Calculated properties

Calculations on MnAu2 (I4/mmm) with DFT (PBEsol) yield an electronic mean free path λ at room temperature weighted by contribution to the current of 35 nm and a transport spin polarization P (majority minus minority) of 69 %.
With DFT (PBEsol), we obtain for Fe3Al (Immm) an electronic mean free path λ at room temperature weighted by contribution to the current of 6.1 nm and a transport spin polarization P (majority minus minority) of 67 %.
Calculations on Cu3Au-type Mn3Sb with DFT (PBEsol) yield an electronic mean free path λ at room temperature weighted by contribution to the current of 4.3 nm and a transport spin polarization P (majority minus minority) of 8 %.
Calculations on Fe6Ga2B (P-62m) with DFT (PBEsol) yield an electronic mean free path λ at room temperature weighted by contribution to the current of 9.0 nm and a transport spin polarization P (majority minus minority) of 89 %.
With DFT (PBEsol), we obtain for L12 FePt3 (Pm-3m) an electronic mean free path λ at room temperature weighted by contribution to the current of 5.5 nm and an absolute value of the transport spin polarization of 0.0 %.